Calculated properties

[DFT (r2SCAN)] Co3Si (Pm-3m), under biaxial strain of +1.5% in the (111) plane, other dimensions fixed (remark: doubtful: the run may have ended in a false, metastable or unconverged electronic or spin state): lowest optical-branch frequency at the BZ center (negative for an imaginary mode) = 147.9 cm-1
[DFT (PBEsol)] MoCr7 (I4/mmm): lowest optical-branch frequency at the BZ center (negative for an imaginary mode) = 173.9 cm-1
[DFT (PBEsol)] ordered Ca2BO3Br0.5Cl0.5 (P3m1): lowest optical-branch frequency at the BZ center (negative for an imaginary mode) = -121.2 cm-1, relative permittivity εr (electronic contribution, averaged over directions) = 3.232, directionally averaged long-wavelength refractive index = 1.798, refractive index difference ne − no = -0.038
[vdW-DF2] BeHg4Se5 (I-4): lowest optical-branch frequency at the BZ center (negative for an imaginary mode) = 16.94 cm-1
[DFT (PBEsol)] HfNi (P4/nmm): lowest optical-branch frequency at the BZ center (negative for an imaginary mode) = 100.9 cm-1
[PET-OMat-S (machine-learned potential)] Ge3SSe2 (C2/c): lowest optical-branch frequency at the BZ center (negative for an imaginary mode) = -117.9 cm-1
[PET-OMat-S (machine-learned potential)] Mg2HfIn (P4/mmm): lowest optical-branch frequency at the BZ center (negative for an imaginary mode) = 116.1 cm-1
[PET-OMat-S (machine-learned potential)] CoIn4 (Pm-3m): lowest optical-branch frequency at the BZ center (negative for an imaginary mode) = 31.87 cm-1
[MACE-MPA-0 (machine-learned potential)] Ga7N2P4As (R3m): lowest optical-branch frequency at the BZ center (negative for an imaginary mode) = 39.83 cm-1
[PET-MAD-S 1.6 (machine-learned potential)] Cs2NaCdF6 (Fm-3m): lowest optical-branch frequency at the BZ center (negative for an imaginary mode) = 63.32 cm-1
[DFT (PBEsol)] Pb2ScNbO6 (P4/mmm): lowest optical-branch frequency at the BZ center (negative for an imaginary mode) = -194.8 cm-1
[DFT (r2SCAN)] HfIrCo4 (F-43m): lowest optical-branch frequency at the BZ center (negative for an imaginary mode) = 113.2 cm-1
[PET-MAD-S 1.6 (machine-learned potential)] Ca3SeTe2 (Immm): lowest optical-branch frequency at the BZ center (negative for an imaginary mode) = 75.28 cm-1
[DFT (PBEsol)] LaScIn2O6 (R-3), -1.6% axial strain in the [11-20] direction: lowest optical-branch frequency at the BZ center (negative for an imaginary mode) = 103.5 cm-1, relative permittivity εr (electronic contribution, averaged over directions) = 4.247, directionally averaged long-wavelength refractive index = 2.061
[DFT (PBEsol)] RbKAuAs (Ama2), pressure: 1.5 GPa: lowest optical-branch frequency at the BZ center (negative for an imaginary mode) = 46.38 cm-1
[DFT (r2SCAN)] Sr2Mn2OTe2F2 (I4/mmm), -0.5% uniaxial strain along [110]: lowest optical-branch frequency at the BZ center (negative for an imaginary mode) = 70.33 cm-1